Calculated properties

[r2SCAN+U and HSE06] Ti2Fe2O7 (space group C2/m): wavenumber of the highest-lying longitudinal polar phonon = 1027 cm-1
[r2SCAN+U and HSE06] IrCoLaO6 (space group P312) (remark: signs depend on the cell's orientation): piezoelectric coefficient e14 = -0.47 C/m2, piezoelectric coefficient e22 = -0.08 C/m2